First-principles data

compound; symmetry; theory; result
yttrium indium nitride Y₇In₃N₂; #65; r2SCAN meta-GGA; "ε_2^inter(0.5 eV) 27; ε_2^inter(0.75 eV) 14; ε_2^inter(1 eV) 14; ε_2^inter(1.25 eV) 18; ε_2^inter(1.5 eV) 21; ε_2^inter(2 eV) 21"
TiNbMo₄ intermetallic; #65; r2SCAN meta-GGA; "ε_2^inter(0.5 eV) 58; ε_2^inter(0.75 eV) 47; ε_2^inter(1 eV) 47; ε_2^inter(1.25 eV) 43; ε_2^inter(1.5 eV) 34; ε_2^inter(2 eV) 28"
Ag₃GaAl₂ intermetallic; #59; r2SCAN meta-GGA; "ε_2^inter(0.5 eV) 95; ε_2^inter(0.75 eV) 57; ε_2^inter(1 eV) 49; ε_2^inter(1.25 eV) 51; ε_2^inter(1.5 eV) 42; ε_2^inter(2 eV) 31"
NiAs-type PtSn; P63/mmc; r2SCAN meta-GGA; "ε_2^inter(3 eV) 9.2; ε_2^inter(5 eV) 9.1"
calcium tin selenide CaSnSe₂; #123; r2SCAN+rVV10; "ε_2^inter(0.5 eV) 5.1; ε_2^inter(0.75 eV) 6.3; ε_2^inter(1 eV) 8.7; ε_2^inter(1.25 eV) 12; ε_2^inter(1.5 eV) 16; ε_2^inter(2 eV) 18"
yttrium zinc nitride Y₄ZnN₃; #194; r2SCAN meta-GGA; "ε_2^inter(0.5 eV) 26; ε_2^inter(0.75 eV) 15; ε_2^inter(1 eV) 24; ε_2^inter(1.25 eV) 21; ε_2^inter(1.5 eV) 7.3; ε_2^inter(2 eV) 3.9"
La₆In₅Sn intermetallic; #71; r2SCAN meta-GGA; "ε_2^inter(0.5 eV) 36; ε_2^inter(0.75 eV) 42; ε_2^inter(1 eV) 51; ε_2^inter(1.25 eV) 42; ε_2^inter(1.5 eV) 33; ε_2^inter(2 eV) 20"
ScPt2ZnGa2; P-3m1; r2SCAN meta-GGA; "ε_2^inter(0.5 eV) 75; ε_2^inter(0.75 eV) 42; ε_2^inter(1 eV) 24; ε_2^inter(1.25 eV) 15; ε_2^inter(1.5 eV) 14; ε_2^inter(2 eV) 13"